We ran r2SCAN on C54-TiSi2(111) contact on Si(001) with La_Ti at the interface (2D concentration of 1.12×10¹⁴ atoms per cm²) (remark: a lone dopant may differ; an idealized interface; this method failed its lab check) and found that its energy change on moving the impurity from the main interface site to a substitutional Ti site in the second atomic plane of C54-TiSi2 is 0.00 eV, its impurity energy on the silicon sublattice deep inside the C54-TiSi2 layer, measured from the main interface site is 4.57 eV and its impurity energy on the titanium sublattice deep inside the C54-TiSi2 layer, measured from the main interface site is 4.57 eV.